Computed values

When mobile electrons in tetragonal BaZn2As2 is calculated with r2SCAN + SOC (remark: The undoped crystal's own electrons and holes change the coefficient by 10 μV/K or more up to 10¹⁹ per cm³ at 300 K, up to 10¹⁹ at 600 K and up to 10²⁰ at 900 K, and the second set's often at heavier doping and lower temperature too. Those values hang on the overlap, and on giving electrons and holes the same relaxation time. r2SCAN can close a real gap. HSE06 gives these bands a gap of 0.27 eV), the peak relaxation-time-normalized power factor at 300 K is 2.7 ×10¹⁰ W/(m K² s), the peak relaxation-time-normalized power factor at 600 K is 7.2 ×10¹⁰ W/(m K² s) and the peak relaxation-time-normalized power factor at 900 K is 13 ×10¹⁰ W/(m K² s).
When mobile electrons in orthorhombic LaO(NO3) (Pcca) is calculated with r2SCAN + SOC (remark: The electrons are so heavy that they may hop rather than move in bands, which the calculation assumes), the peak relaxation-time-normalized power factor at 300 K is 8.0 ×10¹⁰ W/(m K² s), the peak relaxation-time-normalized power factor at 600 K is 10 ×10¹⁰ W/(m K² s) and the peak relaxation-time-normalized power factor at 900 K is 10 ×10¹⁰ W/(m K² s).
When cubic La4CoCd (F-43m) is calculated with r2SCAN, the per-atom electron population of the occupied Cd(4d) states is 9.9 and the mean energy of the filled cadmium 4d states measured from the Fermi level is -8.79 eV.
When garnet-type La3Sc2Ga3O12 is calculated with r2SCAN, the average volume per atom is 13.3 Å^3/atom.
We ran r2SCAN with HSE06 band edges on a Si-on-Ti antisite defect (Si_{Ti}) in sphene (CaTiSiO5) (C2/c) (defect formation energy minimized over growth conditions) and found that its ΔEf(q = +3) with the Fermi energy at the VBM is -1.97 eV.
We ran r2SCAN+rVV10 on silver(III) oxide (110) on calcium bromide (100) and found that its work of separation W_sep is 1.30 J/m2, its shortest nearest-neighbor distance across the interface is 1.89 Å and its interface dipole is -0.52 eV.
We ran r2SCAN on 193Ir Mössbauer spectroscopy of tetragonal La2Ir4GaGe3 (P-4m2) and found that its site-averaged isomer shift δIS (rel. to Ir metal) is 0.18 mm/s.
We ran r2SCAN on triclinic Fe4Ni5Pt3 (P-1) and found that its Fermi-level DOS including spin-orbit effects is 0.75 per eV per atom and its atomization energy per atom with SOC is 4.88 eV/atom.
When rhombohedral KPt2Se3 (R-3m) is calculated with r2SCAN+rVV10, the rms vibrational amplitude of potassium in the c direction at 298 K is 0.136 Å, the u_rms of K perpendicular to c at 298 K is 0.175 Å, the rms vibrational amplitude of platinum in the c direction at 298 K is 0.135 Å, the u_rms of Pt perpendicular to c at 298 K is 0.087 Å, the rms vibrational amplitude of selenium in the c direction at 298 K is 0.136 Å and the u_rms of Se perpendicular to c at 298 K is 0.101 Å.
We ran r2SCAN on triclinic TeSe3O (P1) ((010) in-plane biaxial strain of +2%) and found that its min. optical phonon freq. at Γ (imag. as negative) is 35.06 cm⁻¹.
When monoclinic SrDyF5 (C2/c) is calculated with HSE06 (remark: 4f levels left out), the calculated smallest direct band-gap energy Eg,dir is 9.48 eV.
When trigonal InMoO4 (P-3m1) is calculated with r2SCAN+U, the mean atoms-in-molecules (AIM) charge on In is 1.54 e, the mean atoms-in-molecules (AIM) charge on Mo is 2.78 e and the mean atoms-in-molecules (AIM) charge on O is -1.08 e.
When a randomly substituted solid solution of Sb0.5Ga1.5O3 (C2/m) is calculated with r2SCAN (remark: The cell didn't keep the structure that is given, since its atoms moved up to 1.4 Å from their sites, so its values are those of a distorted form), the alloy mixing energy E_mix is 78.1 meV atom⁻¹, the interaction parameter Ω is 1.042 eV per shared site, the density is 5.96 g cm⁻³ and the excess volume relative to Vegard's law is 0.9 %.
When orthorhombic Sc7InS5 (Cmcm) is calculated with r2SCAN, the single-crystal elastic constant C11 is 153 GPa, the single-crystal elastic constant C12 is 74.2 GPa, the single-crystal elastic constant C13 is 55.9 GPa, the single-crystal elastic constant C22 is 139 GPa, the single-crystal elastic constant C23 is 68.6 GPa and the single-crystal elastic constant C33 is 163 GPa.
We ran r2SCAN on MgZrCoRh (F-43m) and found that its N(EF) is 0.39 per eV per atom.
We ran MS-B86bl on Heusler ZrPd2Al (Fm-3m) and found that its electronic density of states near the Fermi level (within about 0.2 eV) is 0.658 states/eV per atom and its average electron speed at the Fermi level is 4.230 10⁵ m/s.